First-principles data

Y₂InSbO₇ (space group #74) by r²SCAN -> volume of the conventional unit cell 565.8 Å³, number of formula units Z 4, volume per atom 12.86 Å³
Nb₂Ti₂BiSb (space group #107) by LDA -> conventional cell volume (Z = 2) 238.5 Å³
TiTa₂AgZnSn₂Ge (space group #75) by r²SCAN -> cell volume 1489 Å³, number of formula units Z 10
V₄InGaC₂ (space group #187) by HSE06 -> unit-cell volume (8 atoms) 98.34 Å³
RbTaOI₄ (space group #5) by HSE06+D3(BJ) -> conventional cell volume 445.6 Å³, number of atoms in the cell 14
Cs2CuCl4 (space group Pnma) by PBE0 -> conventional cell volume 968.2 Å³, number of formula units Z 4
Pt (space group #225) by revPBE -> volume of the unit cell 63.41 Å³, number of atoms in the cell 4, volume per atom 15.85 Å³
rock-salt LuBi by PBEsol -> cell volume V 230.6 Å³, number of atoms in the cell 8
LaNd2TaO7 (space group Cmcm) by HSE06 -> volume of the conventional unit cell (44 atoms) 639.3 Å³
Sc₆Co₂In (space group #71) by r²SCAN -> unit cell volume 731.9 Å³, number of formula units Z 4, volume per atom 20.33 Å³
Co4P4SeS3 (space group R3) by PBEsol -> cell volume (hexagonal axes, 36 atoms) 469.5 Å³
Ta2IrCo5 (space group Amm2) by HSE06 -> unit cell volume (16 atoms) 194.7 Å³
LaRu2Cu2C (space group P4/mmm) by HSE06 -> unit-cell volume (6 atoms) 91.09 Å³
GaAlNAs (space group #25) by LDA -> volume of the conventional unit cell (Z = 1) 62.73 Å³
WS₂ (space group #194) by LDA -> volume of the conventional unit cell (Z = 2) 102.6 Å³
Cs2CuAlP2 (space group P42/m) by HSE06 -> cell volume V 355.0 Å³, number of formula units Z 2, volume per atom 29.58 Å³